DFT results

With r²SCAN+U, we obtain for gallium vanadate [#152] a cell volume V (18 atoms) of 278.1 Å³ and a volume per atom of 15.45 Å³.

With MACE-MPA-0 (machine-learned potential), we obtain for Sn2SiGeO8 [#1] a cell volume V of 223.8 Å³, a number of atoms in the cell of 12 and a volume per atom of 18.65 Å³.

With DFT (r2SCAN), we obtain for CrB-type vanadium monoboride a cell volume V of 71.92 Å³ and a number of formula units Z of 4.

With r²SCAN+U+rVV10, we obtain for MoCsCl3 [#15] a cell volume V (Z = 4) of 594.4 Å³ and a volume per atom of 29.72 Å³.

With DFT (r2SCAN), we obtain for SnNi2Y [#225] a cell volume V of 267.8 Å³ and a number of formula units Z of 4.

Calculations on LaRuH3 [Pm-3m] with DFT (r2SCAN) yield a cell volume V (Z = 1) of 53.65 Å³.

With hybrid DFT (HSE06), we obtain for ScTiO [P4/nmm] a cell volume V (6 atoms) of 79.00 Å³.

With r²SCAN+rVV10, we obtain for TiMo5 [Cmmm] a cell volume V (Z = 2) of 185.8 Å³.